1. rhombohedral Y2Ir3Ga [No. 166], point defect Al_Ga, 1 of 4 replaced: HSE06 substitution energy -0.5 eV
2. cubic Ir (111) contact to cubic BaTe (100): r2SCAN+rVV10 with HSE06 band edges (remark: this method failed a lab check: a barrier's change between two metals on one substrate) Ec − EF at the interface 0.538 eV, EF − Ev at the interface 1.51 eV
3. Chevrel phase LiMo6Se8 [R-3]: r2SCAN elastic constant C11 50.5 GPa, elastic constant C12 37.5 GPa, elastic constant C13 34.2 GPa, elastic constant C33 113 GPa, elastic constant C44 23.7 GPa, elastic constant C14 9.8 GPa
4. cubic LiNbIrAl [No. 216]: r2SCAN energy above the convex hull 0.0 meV/atom, cohesive energy per atom 5.43 eV per atom, D_calc 9.16 g/cc, ΔEf with SOC -0.748 eV per atom
5. cubic NiSbP [No. 198]: r2SCAN real part of the dielectric function at 633 nm 12, imaginary dielectric function ε2(633 nm) 42
6. CuGe2P3 [Cc]: derived from DFT (r2SCAN) r²SCAN bandgap before the G₀W₀ correction 0.18 eV
7. orthorhombic BaCu6Ge2S8 [No. 57], vanadium incorporated on the Cu sublattice, 8e site (0.05, 0.0, 0.63): r2SCAN with HSE06 band edges (remark: further charges may be stable) zero-phonon transition energy for electron capture by the q = +2 defect 1.59 eV, structural relaxation energy after a defect of charge +2 captures an electron 0.25 eV, mean energy of the phonons coupled to electron capture by a center of charge +2 24 meV, lower limit of the Huang-Rhys parameter for electron capture at q = +2 10.4, classical ΔEb for nonradiative electron capture at charge +2 1.84 eV, emission peak energy for radiative electron capture in charge state +2 1.35 eV
8. monoclinic Ga2AsSb [No. 8], uniaxially strained by +3% along [100], zero transverse strain: PET-OMat-S (machine-learned potential) (remark: without LO-TO splitting) top zone-centre optical mode 229 cm^-1
9. triclinic ScAsS2 [No. 1]: r2SCAN lowest q = 0 optical phonon frequency ν_opt (minus sign if imaginary) 72.05 cm^-1, direction-averaged optical dielectric constant 7.135, mean long-wavelength refractive index 2.671
10. ilmenite-type LiAsO3 [R-3]: r2SCAN (remark: without LO-TO splitting) top zone-centre optical mode 742 cm^-1
11. Au3Cu deposited on AlGaAs2 (110): r2SCAN with HSE06 band edges (remark: this method failed its lab check) Ec − EF at the interface 1.17 eV, EF − Ev at the interface 0.57 eV
12. rhombohedral Ca4ScHf3As8 [No. 166]: r2SCAN DOS at EF with SOC 0.17 per eV per atom
13. Zn2SiO4-III [Pnma], holes: HSE06 with spin–orbit coupling thermopower S with 1e+18 carriers/cm³ at 600 K 744 μV K⁻¹, thermopower S with 1e+19 carriers/cm³ at 600 K 546 μV K⁻¹, thermopower S with 1e+20 carriers/cm³ at 600 K 351 μV K⁻¹, thermopower S with 1e+21 carriers/cm³ at 600 K 177 μV K⁻¹
14. tetragonal CdZnSn2As4 [No. 82], (101) surface plane, top layer half a plane of As, then Cd, from the bulk band edges: r2SCAN+rVV10 surface ionisation energy 4.7 eV
15. orthorhombic CaSF [No. 64], 300 K: r2SCAN median MFP of heat-carrying phonons 9.0 nm, median velocity of the phonons responsible for heat conduction 3.2 km/s, median lifetime of heat-carrying phonons 2.6 ps
16. ZnPSeS2 [C2/m], sheet, 2 layers: HISS+SOC surface ionisation energy 6.9 eV
17. YFeBC [P4/nmm]: HSE06 theoretical VBM–CBM gap 0.0 eV
18. Cs2PtF6 [P-3m1], (11-20) surface, 12.4 Å film: LDA surface EA 4.2 eV
19. monoclinic Na2Pb3ThSe6 [No. 12]: r2SCAN+rVV10 shifted to the HSE06 gap theoretical blueshift of the absorption onset from the bandgap 0.49 eV, energy at which direct absorption first reaches 10 per micrometre 3.09 eV, direct contribution to the absorption coefficient at 589 nm 0.00 per μm, ideal solar conversion efficiency of a 0.5 micron thick PV cell without phonon-assisted absorption 9.9 %
20. rhombohedral Ba2Pd6GaSb [No. 166]: r2SCAN formation energy -0.7 eV per atom
21. tetragonal Hf3Te2 (001)/cubic Ir (100) junction: r2SCAN+rVV10 work of separation W_sep 2.02 J/m^2, shortest nearest-neighbour distance across the interface 2.59 Å, contact potential -1.53 eV
22. tetragonal Zr2CuAs4 [No. 115]: PET-OMat-S (machine-learned potential) formation energy -0.7 eV per atom
23. C18H32Cl2N2O4 [P-1]: r2SCAN+rVV10 elastic constant C11 18.9 GPa, elastic constant C12 11.3 GPa, elastic constant C13 7.8 GPa, elastic constant C22 20.6 GPa, elastic constant C23 10.0 GPa, elastic constant C33 21.9 GPa
24. hexagonal Mg3N2 [No. 194]: r2SCAN lattice vibrational free energy at 50 K 71 meV/atom, lattice vibrational free energy at 100 K 70 meV/atom, lattice vibrational free energy at 200 K 64 meV/atom, lattice vibrational free energy at 298 K 51 meV/atom, lattice vibrational free energy at 600 K -24 meV/atom, lattice vibrational free energy at 1000 K -179 meV/atom